compound  symmetry  theory  result
LuCuS2  Pnma  DFT (r2SCAN)  phonon entropy Sph(50 K) 18.4 J/(mol K); phonon entropy Sph(100 K) 50.0 J/(mol K); phonon entropy Sph(200 K) 101.2 J/(mol K); phonon entropy Sph(298 K) 136.8 J/(mol K); phonon entropy Sph(600 K) 203.6 J/(mol K); phonon entropy Sph(1000 K) 254.0 J/(mol K)
Pd4CuGaAs  P4/mmm  DFT (r2SCAN)  convex hull distance ΔE_hull 33 meV per atom; cohesive energy 4.14 eV per atom; DOS at EF 0.39 per eV per atom; bare linear specific-heat coefficient γb 6.37 mJ/(mol K²); mass density 10 g/cm³